Calculated properties

## germanium (Ge), substitutional chromium
r2SCAN with HSE06 band edges results
remark: further charges may be stable
ZPL energy for electron capture by the 0 charge state: 0.46 eV
structural relaxation energy after a defect of charge 0 captures an electron: 0.16 eV
mean phonon energy ħω for electron capture at q = 0: 21 meV
lower bound on the Huang–Rhys factor S for electron capture in charge state 0: 7.7
classical activation energy for non-radiative electron capture by a centre of charge 0: 0.13 eV
vertical emission energy for radiative electron capture by the 0 state: 0.29 eV

## orthorhombic Al$_{5}$BO$_{9}$ (Cmc2$_{1}$, orthorhombic), temperature: 300
Boltzmann equation in PET-MAD, on a structure that the potential relaxed and DFT didn't results
relative coherence contribution to the lattice thermal conductivity at 300 K (BTE, machine-learned potential): 7.82 %
fraction of the scattering of heat-carrying phonons arising from four-phonon (4ph) processes at 300 K in a Boltzmann transport calculation with a machine learning interatomic potential (MLIP): 6.8 %
MLIP-BTE mean free path Λ$_{50}$ at 50% thermal conductivity accumulation at 300 K: 35.3 nm
BTE-calculated a-axis lattice thermal conductivity κ$_{L}$ at T = 300 K using a machine learning potential (MLP): 10.49 W m⁻¹ K⁻¹
BTE-calculated LTC along the b axis at 300 K using a machine-learning force field (MLFF): 7.28 W m⁻¹ K⁻¹
κ$_{ph}$ ∥ c (300 K, BTE, ML potential): 8.91 W m⁻¹ K⁻¹
measured: thermal conductivity = 4.96 W/(m K) (ceramic, 298 K, 99% dense)

## orthorhombic K$_{2}$PtSeS (Imm2, orthorhombic)
r2SCAN+rVV10 results
electron effective mass: 0.63 m_0

## TiMoIr₆ (P-6m2)
DFT-r2SCAN results
electron occupation of the 3d subshell per titanium atom: 2.9
centroid of the occupied Ti 3d PDOS (E$_{F}$ = 0): -2.60 eV
electron occupation of the 4d subshell per molybdenum atom: 5.2
centroid of the occupied Mo 4d PDOS (E$_{F}$ = 0): -3.56 eV
electron occupation of the 5d subshell per iridium atom: 7.8
centroid of the occupied Ir 5d PDOS (E$_{F}$ = 0): -3.71 eV